Computed values

crystal, method, remark, result
Zr₆₆.₇Co₁₆.₆Fe₁₆.₆ amorphous alloy (at.%), DFT (r2SCAN), a learned potential made the glass, harmonic heat capacity (100 K) 0.221 J/(g K); harmonic heat capacity (150 K) 0.265 J/(g K); harmonic heat capacity (200 K) 0.283 J/(g K); harmonic heat capacity (250 K) 0.293 J/(g K); harmonic heat capacity (300 K) 0.298 J/(g K); harmonic heat capacity (400 K) 0.304 J/(g K)
"a-Al₂O₃–SiO₂–MgO (39.9 mol% Al₂O₃, 35 mol% SiO₂, 25.2 mol% MgO)", r²SCAN+rVV10, a learned potential made the glass, harmonic heat capacity (500 K) 1.01 J/(g K); harmonic heat capacity (600 K) 1.07 J/(g K)
amorphous Ti90Bi10 oxide, r²SCAN+rVV10, a learned potential made the glass, harmonic heat capacity (100 K) 0.213 J/(g K); harmonic heat capacity (150 K) 0.339 J/(g K); harmonic heat capacity (200 K) 0.440 J/(g K); harmonic heat capacity (250 K) 0.516 J/(g K); harmonic heat capacity (300 K) 0.572 J/(g K); harmonic heat capacity (400 K) 0.644 J/(g K)
a-Si₀.₆₄Mg₀.₃₆O₀.₄₆N₀.₇₉, r²SCAN+rVV10, a learned potential made the glass, harmonic heat capacity (500 K) 1.00 J/(g K); harmonic heat capacity (600 K) 1.06 J/(g K)
Fe₅₆Co₂₀B₁₆P₈ amorphous alloy (at.%), DFT (r2SCAN), a learned potential made the glass, harmonic heat capacity (500 K) 0.499 J/(g K); harmonic heat capacity (600 K) 0.507 J/(g K)
amorphous Sb57Ga5Se38, r²SCAN+rVV10, a learned potential made the glass, harmonic heat capacity (100 K) 0.189 J/(g K); harmonic heat capacity (150 K) 0.215 J/(g K); harmonic heat capacity (200 K) 0.226 J/(g K); harmonic heat capacity (250 K) 0.232 J/(g K); harmonic heat capacity (300 K) 0.235 J/(g K); harmonic heat capacity (400 K) 0.238 J/(g K)
a-In₁₀Ge₂₃As₃₅Se₃₂ (at.%), r²SCAN+rVV10, a learned potential made the glass, harmonic heat capacity (500 K) 0.307 J/(g K); harmonic heat capacity (600 K) 0.309 J/(g K)
amorphous H40Si37B18C5 at 1.777 g/cm³, r²SCAN+rVV10, a learned potential made the glass; the alloy has partly unmixed, harmonic heat capacity (500 K) 1.30 J/(g K); harmonic heat capacity (600 K) 1.39 J/(g K)